At the DFT-r2SCAN level, the (112) surface of Ni2As (Cmc21) (no spin) shows a surface energy per unit area of 1.27 J/m^2. At the DFT-r2SCAN level, the (100) surface of ZrSbSe (Immm) (9.4 Å film) shows a surface energy per unit area of 1.06 J/m^2.